[r2SCAN+rVV10] TcBi2O5 in P4/ncc, No. 130: density ρ = 8.55 g/cm^3, E_compound − E_competing phases = 143 meV atom⁻¹, E_coh = 4.61 eV atom⁻¹